Computed values

1. CaNd$_2$Te$_8$Se$_2$ in P$\bar{4}$m2: r²SCAN+D3 (remark: 4f moments left out) total magnetic moment per atom 0.0 μB/atom
2. ScMg$_4$ in I4/mmm: r²SCAN total magnetic moment per atom 0.0 μB/atom
3. SmLu$_3$O$_6$ in Ia$\bar{3}$: r²SCAN (remark: 4f moments left out) total magnetic moment per atom 0.0 μB/atom
4. SrAgAsS$_3$ in P2$_1$3: r²SCAN total magnetic moment per atom 0.0 μB/atom